{"compound": "La2MgZnS5", "space_group": "Cmc21", "system": "(010) surface, ending in S over S", "method": "r2SCAN", "surface energy γ [J m-2]": 0.62}
{"compound": "scheelite-type LiBiF4", "method": "r2SCAN", "ρ [g cm⁻³]": 6.22, "ΔE vs. competing phases [meV atom⁻¹]": -1, "cohesive energy [eV per atom]": 4.03}
{"compound": "MoSeS", "space_group": "P-6m2, no. 187", "system": "Se vacancy, in the growth that favours it most", "method": "r2SCAN+rVV10 with HSE06 band edges", "energy of formation for net charge 0 with the electron chemical potential at the VBM [eV]": 1.59, "energy of formation for net charge -1 with the electron chemical potential at the VBM [eV]": 2.83, "energy of formation for net charge -2 with the electron chemical potential at the VBM [eV]": 4.14}
{"compound": "Ni6Pt5", "space_group": "P1, no. 1", "method": "r2SCAN", "V/N [Å^3/atom]": 13.0}
{"compound": "LaUTiO6", "space_group": "P-31c, no. 163", "method": "r2SCAN+U", "conduction-band density-of-states effective mass [m0]": 16, "conduction band effective density of states N_c at 300 K [per cm³]": 1.7e+21, "energy of the next same-spin conduction band above the lowest conduction band [eV]": 0.00, "energy offset to the CBM of the other spin channel [eV]": 0.18, "density of states effective mass of holes [m0]": 30, "effective density of states for holes at T = 300 K [per cm³]": 4.2e+21}
{"compound": "Tl2PbHfS4", "space_group": "C2/c, no. 15", "method": "r2SCAN+rVV10", "mean Bader charge on thallium atoms [e]": 0.61, "mean Bader charge on lead atoms [e]": 1.08, "mean Bader charge on hafnium atoms [e]": 2.23, "mean Bader charge on sulfur atoms [e]": -1.13}
{"compound": "KIrZnH6", "space_group": "P312, no. 149", "method": "r2SCAN", "E_hull [meV atom⁻¹]": 0.0, "cohesive energy [eV per atom]": 2.89, "ρ [g cm⁻³]": 4.68, "SOC-corrected formation energy [eV per atom]": -0.283}
{"compound": "B2 NiMn", "system": "substitutional Zn on the Ni site, 1 in 16", "method": "r2SCAN", "mean density of states in a window of roughly ±0.4 eV centred on E_F [states/eV per atom]": 0.459, "spin polarization near the Fermi level [%]": -33.19, "cell spin magnetic moment [Bohr magnetons]": 75.36, "maximum spin magnetic moment on a single atom [Bohr magnetons]": 3.862}
{"compound": "NaCr5Se8", "space_group": "C2/m, no. 12", "method": "r2SCAN", "effective density of states for holes at T = 300 K [per cm³]": 6.4e+19, "valence-band separation E_v1 − E_v2 within the VBM spin channel [eV]": 0.07, "splitting between the highest spin-up and highest spin-down valence states [eV]": 0.33}
{"compound": "omega-phase Ti", "system": "+1% uniaxial strain along [0001], other dimensions held", "method": "HSE06", "remark": "doubtful: the average over energy may be far from the value at the Fermi level itself, and can even change the other way", "mean density of states in a window of roughly ±0.2 eV centred on E_F [states/eV per atom]": 0.481}
{"compound": "LaNi2Pd3", "space_group": "P6/mmm, no. 191", "method": "r2SCAN", "magnetic Curie temperature [K]": 217, "MFA critical temperature T_c [K]": 248, "paramagnetic Curie–Weiss temperature [K]": 248, "bandwidth of the spin-wave dispersion [meV]": 253}
{"compound": "Y5Cu4Al", "space_group": "P4/mmm, no. 123", "method": "r2SCAN", "imaginary part of the interband dielectric function at 0.5 eV": 85, "imaginary part of the interband dielectric function at 0.75 eV": 49, "imaginary part of the interband dielectric function at 1 eV": 25, "imaginary part of the interband dielectric function at 1.25 eV": 17, "imaginary part of the interband dielectric function at 1.5 eV": 12, "imaginary part of the interband dielectric function at 2 eV": 13}
{"compound": "GaTeSe2", "space_group": "P1, no. 1", "method": "r2SCAN+rVV10", "electron effective mass [m0]": 0.54}
{"compound": "Y4CuTeSe2", "space_group": "P2/m, no. 10", "method": "r2SCAN+rVV10", "incompressibility [GPa]": 72}
{"compound": "Ag(111) on SiO2(0001) (quartz structure)", "method": "r2SCAN+rVV10", "remark": "this method failed a lab check: a work of adhesion's change between two substrates", "interfacial cleavage energy [J m-2]": 0.320, "work of adhesion (limited to the metal's work of cohesion) [J m-2]": 0.320, "equilibrium contact angle [degrees]": 138, "experimental value": "Ag on SiO2: work of adhesion 0.174 J/m² (1373 K, liquid metal, in He-5%H2, sessile drop)"}
{"compound": "Ba2CeCu2Se5", "space_group": "C2/m, no. 12", "method": "r2SCAN+rVV10", "Ba 5p orbital occupancy per atom": 6.0, "mean energy of the filled barium 5p states measured from the valence band edge [eV]": -12.94, "Ce 5d orbital occupancy per atom": 2.2, "Ce 4f orbital occupancy per atom": 1.1, "mean energy of the filled cerium 4f states measured from the valence band edge [eV]": -1.09, "Cu 3d orbital occupancy per atom": 9.7}
{"compound": "Y2Ag3SnSe6", "space_group": "C2/m, no. 12", "method": "r2SCAN", "unscreened intraband plasma energy [eV]": 1.84, "minimum unscreened plasma energy over polarizations [eV]": 1.33, "lowest plasmon energy [eV]": 14.99, "interband transition threshold [eV]": 0.50, "absorptance averaged over the solar spectrum in the opaque limit [%]": 70, "T_vis of a 10 nm film [%]": 56}
{"compound": "Ta2WAlC2", "space_group": "P3m1, no. 156", "system": "neutral W vacancy (6-fold site), 48-atom cell", "method": "WC", "mean density of states in a window of roughly ±0.4 eV centred on E_F [states/eV per atom]": 0.281}
{"compound": "Sr3Au4Bi2", "space_group": "C2/m, no. 12", "method": "r2SCAN+rVV10", "elastic stiffness constant C11 [GPa]": 77.2, "elastic stiffness constant C12 [GPa]": 51.3, "elastic stiffness constant C13 [GPa]": 32.9, "elastic stiffness constant C22 [GPa]": 114, "elastic stiffness constant C23 [GPa]": 48.3, "elastic stiffness constant C33 [GPa]": 75.8}
{"compound": "NiP4", "space_group": "C2/m, no. 12", "method": "r2SCAN", "avg. Bader vol. (Ni) [Å3]": 10.9, "avg. Bader vol. (P) [Å3]": 16.7}
{"compound": "Ga3P2As", "space_group": "I-4m2, no. 119", "system": "-3% biaxial strain in the (001) plane, other dimensions held", "method": "GFN1-xTB (tight binding)", "min. optical phonon freq. at Γ (imag. as negative) [1/cm]": 63.77}
{"compound": "Bi2O2Te", "space_group": "I4/mmm, no. 139", "system": "+2.4% biaxial strain in the (100) plane", "method": "LDA", "theoretical bandgap [eV]": 0.00}
{"compound": "Tl3VSe4", "space_group": "I-43m, no. 217", "method": "r2SCAN+rVV10", "mean phonon frequency ⟨ω⟩ for Tl atoms [1/cm]": 41, "mean phonon frequency ⟨ω⟩ for V atoms [1/cm]": 307, "mean phonon frequency ⟨ω⟩ for Se atoms [1/cm]": 121}
{"compound": "(100)-oriented SrZnO2 surface", "space_group": "Pnma, no. 62", "system": "11.6 Å film", "method": "HSE03", "valence band maximum below the vacuum level [eV]": 5.78}